Computed values

According to r2SCAN, the yttrium iridium copper germanide YIrCuGe2 in I-4m2 has a shear modulus of 39.3 GPa, a Young's modulus of 107 GPa, a Poisson ratio of 0.36, a density of 9.41 g/cm³, a hydrostatic bulk modulus of 130 GPa and a universal anisotropy index of 1.2.
At the r2SCAN+rVV10 level, Ba2Bi2O2Te3 in C2/m shows a shear modulus of 21 GPa and a Young's modulus of 54 GPa.
According to r2SCAN, La2Pd2GeSb in P-6m2 has a shear modulus of 30.7 GPa, a Young's modulus of 82.4 GPa, a Poisson ratio of 0.34, a density of 7.73 g/cm³, a hydrostatic bulk modulus of 83.1 GPa and a universal anisotropy index of 0.33.
According to r2SCAN, Mg2ZnTeO6 in R3 has a shear modulus of 63.2 GPa, a Young's modulus of 166 GPa, a Poisson ratio of 0.31, a density of 5.25 g/cm³, a hydrostatic bulk modulus of 146 GPa and a universal anisotropy index of 1.1.
According to r2SCAN, cubic antiperovskite Ca3AuN has a shear modulus of 32 GPa and a Young's modulus of 82 GPa.
At the r2SCAN level, the manganese rhodium boride Mn3RhB in Pm-3m shows a shear modulus of 50 GPa and a Young's modulus of 130 GPa.
At the r2SCAN level, RuBO3 in R-3c shows a shear modulus of 96 GPa and a Young's modulus of 253 GPa.
At the PBEsol level, CsCl-type ScPt shows a shear modulus of 45 GPa and a Young's modulus of 122 GPa.